{"formula": "Al₂GeMn", "sg": "Cmcm, No. 63", "xc": "DFT (r2SCAN)", "remark": "other calculations of this phase find no net moment", "magnetic moment per formula unit [μB]": 0.78}
{"formula": "Fe2CoPtNi2", "sg": "P4mm", "xc": "r2SCAN+rVV10", "remark": "another spin order may be lower", "net magnetic moment [μB per formula unit]": 9.51}
{"formula": "Mn2Cr3AlSe8", "sg": "R-3m", "xc": "MS-PBEl", "net magnetic moment [μB per formula unit]": 19.00}
{"formula": "BeCl₂", "sg": "P4̄m2, No. 115", "xc": "r2SCAN+rVV10", "total spin moment [μB/formula unit]": 0.00}
{"formula": "GdPtSn2", "sg": "P4/mmm", "xc": "rSCAN", "remark": "another spin order may be lower", "net magnetic moment [μB per formula unit]": 7.15}
{"formula": "Co₃Fe₂Mn", "sg": "P4/mmm, No. 123", "xc": "LDA (VWN)", "net moment per formula unit [μB]": 13.24}
{"formula": "Cu₈PbSn", "sg": "Cmcm, No. 63", "xc": "DFT (r2SCAN)", "total magnetic moment per formula unit [μB]": 0.00}
{"formula": "AsFeRe", "sg": "P6̄2m, No. 189", "xc": "AM05", "M_tot [μB per formula unit]": 0.25}
{"formula": "Fe₅O₁₂Yb₃", "sg": "Ia3̄d, No. 230", "xc": "r2SCAN+U", "remark": "the magnetic order is undecided", "total spin moment [μB/formula unit]": 2.0}
{"formula": "Cs2Hg(SeO3)2", "sg": "R-3m", "xc": "DFT (r2SCAN)", "total spin moment [μB/formula unit]": 0.00}
{"formula": "HfNbC", "sg": "Imma", "xc": "DFT (r2SCAN)", "total magnetic moment [μB/formula unit]": 0.00}
{"formula": "La₂O₄", "sg": "P2₁/c, No. 14", "xc": "DFT (r2SCAN)", "total spin moment per formula unit [μB]": 0.00}
{"formula": "Au₂O₃Sn₂", "sg": "P2₁/c, No. 14", "xc": "r2SCAN+rVV10", "total magnetic moment per formula unit [μB]": 0.00}
{"formula": "CuMoN₂", "sg": "P6₃/mmc, No. 194", "xc": "DFT (PBEsol)", "remark": "doubtful", "magnetic moment [μB/formula unit]": 0.62}
{"formula": "Al₂CaSe₄", "sg": "Fddd, No. 70", "xc": "DFT (r2SCAN)", "total spin moment per formula unit [μB]": 0.00}
{"formula": "CsFeF6", "sg": "R-3m", "xc": "WC", "remark": "another spin order may be lower", "total magnetic moment [μB/formula unit]": 3.00}